DFT results

PBEsol gives In₃Al₂N₂P₃ in R3m a formation energy of -0.2 eV/atom. r2SCAN predicts that lutetium tungsten oxide (Lu₆WO₁₂) in R3̄ has a nearest neighbours (W–O) of 1.93 Å and a nearest neighbours (Lu–O) of 2.14 Å. r2SCAN predicts that calcium lanthanum platinum phosphide (CaLaPt₂P₂) in P3̄m1 has a quadrupole coupling size (La) of 17.5 MHz, a highest NQR line (La) of 3.76 MHz, a field gradient Vzz (P) of -4.63 ×10²¹ V/m² and a field gradient's asymmetry (P) of 0.00. r2SCAN+rVV10 predicts that a film of Fm3̄m YN(100) on P3̄m1 TiS₂(0001) has a work of separation of 0.83 J/m², a shortest distance across of 2.95 Å and an interface dipole of -2.39 eV. r2SCAN+rVV10 gives Tl3Ce2ZrSe6 in C2/m a nearest neighbours (Zr–Se) of 2.76 Å, a nearest neighbours (Ce–Se) of 2.97 Å and a nearest neighbours (Tl–Se) of 3.24 Å. r2SCAN gives intermetallic Ba₈In₂Sn in C2/m an electrons per atom (filled shells, Ba 5p) of 6.0, a band centre from the Fermi level (filled shells, Ba 5p) of -14.58 eV, an electrons per atom (filled shells, In 5s) of 1.7, a band centre from the Fermi level (filled shells, In 5s) of -4.88 eV, an electrons per atom (filled shells, In 5p) of 3.7 and a band centre from the Fermi level (filled shells, In 5p) of -0.81 eV. r2SCAN+rVV10 predicts that CsTlMgBr6 in P312 has an electron density of states mass of 0.97 m_e, an effective density of conduction states at 300 K of 2.4e+19 per cm³, a distance to the next conduction band of 3.35 eV, a hole mass of 3.3 m_e, a hole density of states mass of 14 m_e and an effective density of valence states at 300 K of 1.3e+21 per cm³. PBEsol predicts that Y on the La site (Y_La) (site 1 of 3) in intermetallic La₅Ru₂Ga in Fmmm (1 in 20) has a lattice constant a of 11.02 Å, a lattice constant b of 11.03 Å, a lattice constant c of 13.72 Å, a mean distance from the doped site to its 4 nearest neighbours of 3.025 Å and a change in volume per atom of -0.304 %.